Calculated properties

Q: What does HSE06 give for Ti₃Te [Cmcm, orthorhombic]?
A: The cell volume V (Z = 4) is 291.3 Å³.